{"compound": "rhombohedral MgMn3O7", "space_group": "#148", "system": "calculated at 600 K", "method": "r2SCAN+U", "cubic anharmonic force as a percentage of the harmonic force at classical thermal displacements": 18, "percentage contribution of four-phonon processes to the scattering of heat-carrying phonons": 7, "percent of lattice heat conduction due to interband phonon tunneling": 5}
{"compound": "Ba2NbF8", "space_group": "Cm", "method": "DFT-r2SCAN", "stiffness coefficient c46 [GPa]": -2.9}
{"compound": "rhombohedral Ba4Pt2Cl", "space_group": "#166", "method": "r2SCAN+rVV10", "reflectance dip wavelength [nm]": 520, "R_min at the reflectivity dip [%]": 13}
{"compound": "Cu2TiSe2Te", "space_group": "Imm2", "system": "-3% biaxial strain in the (001) plane", "method": "DFT (LDA)", "remark": "doubtful: the gap is so narrow that the bands may be inverted", "m_h* (harmonic average over directions) [m0]": 0.503}
{"compound": "orthorhombic LaSn3Si3", "space_group": "#36", "method": "DFT-r2SCAN", "calculated energy band gap [eV]": 0.00}
{"compound": "orthorhombic CaTeO3", "space_group": "#62", "method": "r2SCAN+SOC", "spin splitting of the valence band [meV]": 0.00, "valence-band spin-splitting constant [eV Å]": 0.00, "conduction-band spin splitting [meV]": 0.00, "coefficient α of the linear-in-k spin splitting in the conduction band [eV Å]": 0.00}
{"compound": "monoclinic BiY3Se6", "space_group": "#6", "method": "r2SCAN+D3(BJ)", "mean bond length between the Y site and its 6 nearest neighbours [Å]": 2.880}
{"compound": "MgMnCu4Al2", "space_group": "I41/amd", "method": "DFT-r2SCAN", "main component V_zz of the EFG tensor at Mg [×10²¹ V/m²]": -0.17, "(V_xx − V_yy)/V_zz at the Mg site": 0.75, "Mg quadrupolar coupling constant C_Q (absolute value) [MHz]": 0.827, "highest zero-field quadrupole resonance frequency of the Mg nuclei [MHz]": 0.228, "main component V_zz of the EFG tensor at Mn [×10²¹ V/m²]": -0.43, "(V_xx − V_yy)/V_zz at the Mn site": 0.81}
{"compound": "tetragonal CaMgIn", "space_group": "#129", "method": "DFT-r2SCAN", "enthalpy of formation [eV/atom]": -0.41}
{"compound": "TmBi2O4Cl", "space_group": "P4/mmm", "system": "electrons", "method": "r2SCAN+SOC", "Seebeck coefficient S at T = 600 K and doping concentration 1e+18 cm⁻³ [μV K⁻¹]": -436, "Seebeck coefficient S at T = 600 K and doping concentration 1e+19 cm⁻³ [μV K⁻¹]": -244, "Seebeck coefficient S at T = 600 K and doping concentration 1e+20 cm⁻³ [μV K⁻¹]": -89}
{"compound": "monoclinic FeIr5", "space_group": "#8", "method": "DFT-r2SCAN", "main component V_zz of the EFG tensor at Fe [×10²¹ V/m²]": 1.05, "(V_xx − V_yy)/V_zz at the Fe site": 0.34}
{"compound": "monoclinic CaY4S4", "space_group": "#12", "method": "DFT-r2SCAN", "width of the hyperbolic region [eV]": 0.00, "⟨ε_2^inter⟩ (800–2500 nm)": 25}
{"compound": "monoclinic Cs2UAs2S6", "space_group": "#12", "method": "r2SCAN+rVV10 shifted to the HSE06 gap", "calculated absorption edge offset above E_g [eV]": 0.24, "direct absorption onset at α = 10 μm⁻¹ [eV]": 2.21, "direct optical absorption coefficient α at λ = 589 nm [per μm]": 2.8, "maximum theoretical PV efficiency for a 0.5-micrometer-thick absorber (direct absorption only) [%]": 18.9}
{"compound": "Y2Co3Ge", "space_group": "P63/mmc", "method": "DFT-r2SCAN", "color coordinate L*": 79, "CIE 1976 a* coordinate": 2, "b* coordinate in CIELAB colour space": 3, "C*": 3}
{"compound": "orthorhombic AgCuIn2Sn2S8", "space_group": "#44", "method": "HSE06+SOC", "carrier concentration n = p in the undoped material at 900 K [cm⁻³]": 2.5e+16}
{"compound": "monoclinic Cd4SSe3", "space_group": "#6", "system": "ε_biax = +0.8% in the (001) plane", "method": "DFT-PBEsol", "calculated energy band gap [eV]": 0.57}